Computed values

1. AgGaS3Zn (Cm): r²SCAN Froehlich coupling parameter of the electron polaron 0.451, binding energy of the electron polaron 18 meV, conduction-band polaron mass 0.21 m_0, hole Fröhlich coupling constant 1.30, polaron binding energy Ep (holes) 52 meV, polaron mass for holes 1.6 m_0
2. Ga4PdPt3Sr2 (P-4m2): r²SCAN density of states at the Fermi level with spin-orbit coupling 0.44 per eV per atom
3. Sc6SiTe5 (C2/m): r²SCAN net magnetization 0.08 Bohr magnetons per atom
4. In3Ga2P2Sb3 (R3m), (11-20) surface, 4.3 Å film: r²SCAN surface energy γ 0.36 J/m2
5. AgAlSe2 (Cm): AM05 DOS within ~0.4 eV of EF 0.147 states/eV per atom
6. In2S4Te (C2/m), under biaxial strain of -0.75% in the (001) plane: MACE-MPA-0+D3(BJ) (machine-learned potential) lowest zone-center optical phonon frequency (negative if imaginary) 33.81 cm⁻¹
7. BiK3Tb2Te6 (C2/m): r²SCAN+rVV10 a-axis hole effective mass 1.4 m_0, hole effective mass along the b axis 1.4 m_0, effective hole mass along the ab-plane normal 3.9 m_0
8. SrLa2Se4 (Fd-3m), at 600 K: r²SCAN+rVV10 median mean free path of heat-carrying phonons 8.7 nm, thermal-conductivity-weighted median phonon group velocity 1.7 km s⁻¹, median lifetime of heat-carrying phonons 5.4 ps
9. AgBaSScSe2 (Cmcm), hole carriers: HSE06 with spin–orbit coupling maximum power factor divided by relaxation time at 300 K with a Seebeck coefficient magnitude of at least 100 μV/K 3.7 ×10¹⁰ W/(m K² s)
10. PaAs(100) grown on zirconium monosilicide (010): r²SCAN+rVV10 ideal work of separation 2.14 J/m2, minimum distance across the interface d_min 2.67 Å, contact potential across the interface -1.25 eV
11. BaGaNbO5 (C2/c): r²SCAN first-order pressure coefficient of the electronic gap 21.1 meV/GPa, computed band-gap deformation potential dE_g/d ln V -2.42 eV, computed direct band gap deformation potential ∂Eg,dir/∂ln V -2.07 eV, bulk modulus B 115 GPa
12. Br3Mo (P63/mcm), evaluated at temperature T = 600 K: r²SCAN+U+rVV10 median phonon group velocity (heat-carrying modes, κ_max direction) 2.6 km s⁻¹, median lifetime of the phonons responsible for heat conduction along the easiest heat-flow direction 3.6 ps
13. Al2BiSe4 (P4/nnc): r²SCAN+rVV10 ΔEf -0.85 eV/atom
14. CaCl6RbTi (C2/c): r²SCAN+U+rVV10 shifted to the HSE06 gap direct absorption onset at α = 1 μm⁻¹ 2.94 eV, computed excess of the optical onset over the energy gap 0.13 eV, direct absorption onset at α = 10 μm⁻¹ 4.84 eV, 589 nm absorption coefficient due to k-conserving transitions 0.00 per μm, ideal solar cell efficiency for a 0.5 μm thick absorber with direct absorption only 1.1 %
15. Tl2BeSnTe4 (I-42m): r²SCAN+rVV10 shifted to the HSE06 gap refractive index n (λ → ∞) 3.46, high-frequency dielectric constant ε∞ 12.0, n(589 nm) 4.28, Δn(λ → ∞) 0.252, Δn(589 nm) 1.134, direct absorption onset at α = 1 μm⁻¹ 1.33 eV
16. Tl2TcCl2F4 (C2/m): r²SCAN average spin moment per Tc atom including induced moments 3 μB
17. titanium trialuminide (001) grown on YNiBi(110): r²SCAN+rVV10 minimum distance across the interface d_min 2.40 Å, interface dipole potential step ΔV 0.65 eV
18. AlAs2Ga3N2 (Pm): r²SCAN unit cell dimension a 5.988 Å, cell parameter along the b axis 3.547 Å, lattice constant c 6.196 Å, density 5.224 g/cm3, mean NN distance 2.084 Å, cell angle beta (conventional cell) 90.08 degrees
19. AlIn3O6 (R-3): r²SCAN formation energy relative to the convex hull 25 meV/atom, E_coh 4.97 eV/atom, density 6.56 g/cm3
20. CsMnNaS3 (Cmcm): r²SCAN+rVV10 ωp 1.04 eV, root mean square (RMS) electron velocity on the Fermi surface 2.16 ×10⁵ m/s, product of electrical resistivity ρ and carrier mean free path λ 109 ×10⁻¹⁶ Ω m², ωp,min 0.26 eV, plasma frequency along the direction where it is highest 1.73 eV, product of resistivity and electron mean free path along the most favourable axis 42.1 ×10⁻¹⁶ Ω m²
21. Bi6Cl2O3Rb2S6 (P-1): r²SCAN+rVV10 density 6.02 g/cm3, energy relative to competing phases 53 meV/atom, E_coh 3.50 eV/atom
22. indium(101) coating on N-terminated ε-Fe2N-structured ditantalum nitride (−12−11): r²SCAN+rVV10 ideal work of separation 1.85 J/m2, adhesion energy Wad (capped at twice the metal's surface energy) 1.03 J/m2, angle of contact 0 degrees, metal–substrate distance 1.68 Å
23. CoO(OH) (Pnma): the Bethe-Salpeter equation (on r²SCAN's bands) BSE-calculated electron–hole binding energy of the lowest-lying spin-singlet exciton 1.153 eV, E(first bright exciton) − E(S1) 844 meV, energy spacing from the lowest singlet exciton (S1) to the first nondark one 65 meV, total oscillator strength f_tot of the first bright exciton 0.47 per nm³, lowest bright exciton oscillator strength for optimally polarised light 1.4 per nm³, energy of the lowest singlet exciton relative to the lowest triplet 666.9 meV
24. InGa5BAs7 (R3m), +3% uniaxial strain along [0001]: r²SCAN strain energy per atom 9.085 meV/atom, uniaxial stress (tension positive) 4.330 GPa
25. Co4MgTi (F-43m): r²SCAN Fermi-level density of states 1.14 per eV per atom
26. MgCrV(PO4)2(OH)2 (P-1): Boltzmann equation in r²SCAN+U relative contribution of phonon coherences to the lattice thermal conductivity at 300 K (BTE, r2SCAN+U) 3.60 %, mean phonon Γ/ω at 300 K (r2SCAN+U BTE) 1.55 %
27. phi-AgIn2 (I4/mcm), at 0.5 GPa: PET-MAD-S 1.6 (machine-learned potential) (remark: without LO-TO splitting) highest optical phonon frequency at Γ 172 cm⁻¹
28. Ag2AlCu2 (Imm2), uniaxially strained by -3% along [100]: AM05 DOS within ~0.2 eV of EF 0.271 states/eV per atom
29. ScGaGe2 (P4/mmm): r²SCAN compression modulus 85 GPa
30. CuMg4Tl (I422): r²SCAN+rVV10 DOS within ~0.2 eV of EF 0.357 states/eV per atom
31. MgS6Zn5 (C222): GGA-PBEsol (remark: without LO-TO splitting) highest optical phonon frequency at Γ 378 cm⁻¹
32. Ag2Al3Eu (P6/mmm): r²SCAN n(Al 3p) per atom summed over filled states 2.4, mean energy of the filled aluminum 3p states measured from the Fermi level -3.22 eV